DFT results

Formula; Symmetry; Method; r2SCAN molecular adsorption energy of H₂O [eV]
Ta₈Sn (101̄1) surface; R3̄; r²SCAN; -1.08